* Ca2(O2)Cl2 (C2/m): r²SCAN volume 20.0 Å³/atom